First-principles data

crystal; space group; case; method; remark; result
MnCu4Zn15; #123; -; r²SCAN; -; "intraband plasma frequency 7.20 eV; Fermi velocity v_F (rms) 10.5 ×10⁵ m/s; ρ_0λ product 10.8 ×10⁻¹⁶ Ω m²; min. plasma freq. 6.51 eV; ħω_p (max) 7.53 eV; ρ × λ (best axis) 9.84 ×10⁻¹⁶ Ω m²"
LuTaO4; I41/a; Lu on Ta's site, in the growth that favours it most; r2SCAN with HSE06 band edges; further charges may be stable; "E_f(q = 0, E_F = E_VBM) 3.46 eV; E_f(q = -1, E_F = E_VBM) 4.39 eV; E_f(q = -2, E_F = E_VBM) 5.48 eV"
Ba2(O2)F6; #2; -; r²SCAN; -; "O quadrupolar coupling magnitude 8.45 MHz; highest zero-field quadrupole resonance frequency of the O nuclei 2.41 MHz"
BaNi3Au2; #191; -; r²SCAN; -; "5d-projected local density of states at the Fermi level per eV per barium atom 0.15; 3d-projected local density of states at the Fermi level per eV per nickel atom 1.07; 5d-projected local density of states at the Fermi level per eV per gold atom 0.10"
Li3Cu2Ge2; #166; -; r²SCAN; -; "400–700 nm absorption cross section per volume of a sphere in water in the small-particle limit 26 μm²/μm³; 700–1350 nm absorption cross section per volume of a sphere in water in the small-particle limit 5.0 μm²/μm³"
Ca2Pb3O8; #12; -; HSE; -; "crystal density 6.975 g cm⁻³; average nearest-neighbor distance 2.183 Å; unit cell dimension a 11.54 Å; cell parameter along the b axis 6.605 Å; unit-cell parameter c 5.543 Å; ∠(a, c) of the conventional cell 110.8 °"
Cs2PbO3; #63; -; HSE; -; calculated energy band gap 2.95 eV
VP2O7; Fdd2; at 300 K; r2SCAN+U; -; "lattice component of thermal conductivity (κ_l) 2.9 W/mK; phonon thermal conductivity of the isotopically pure crystal 2.9 W/mK; lattice thermal conductivity including grain-boundary scattering (100 nm grains) 2.4 W/mK; phonon thermal diffusivity D_ph 1.4 mm²/s; isochoric heat capacity per unit volume 2.02 MJ/(m³ K); specific-heat-weighted anharmonic phonon linewidth in percent of frequency 2.4"
SrCoO6I; #149; -; HSE; -; "unit cell dimension a 4.999 Å; unit-cell parameter c 5.456 Å; crystal density 5.196 g cm⁻³; average nearest-neighbor distance 1.950 Å"
Mg2ZnN2; #12; hole transport; HSE06+SOC; -; "Seebeck coefficient at 300 K and a carrier concentration of 1e+18 cm⁻³ 750 μV K⁻¹; Seebeck coefficient at 300 K and a carrier concentration of 1e+19 cm⁻³ 551 μV K⁻¹; Seebeck coefficient at 300 K and a carrier concentration of 1e+20 cm⁻³ 354 μV K⁻¹; Seebeck coefficient at 300 K and a carrier concentration of 1e+21 cm⁻³ 168 μV K⁻¹"
KLi2LaCl6; #146; -; r2SCAN+rVV10; -; "Bader partial charge averaged over K sites 0.87 e; Bader partial charge averaged over Li sites 0.91 e; Bader partial charge averaged over La sites 2.13 e; Bader partial charge averaged over Cl sites -0.80 e"
Rb2CuBr2Cl2(1 1 0); #64; terminated by Cl over Br; r2SCAN+rVV10; -; vertical relaxation of surface chlorine (negative towards the centre of the slab) -0.07 Å